DFT results

At the DFT (r2SCAN) level, TiAlO3 (Pnma) (+1.5% biaxial strain in the (001) plane) shows a longest distance from Ti to its first shell of neighbours of 2.277 Å and a strain normal to the (001) plane of -0.890 %.
At the DFT (r2SCAN) level, Ti4Ta4CrMo (P-1) shows a longest distance from Ti to its first shell of neighbours of 3.461 Å.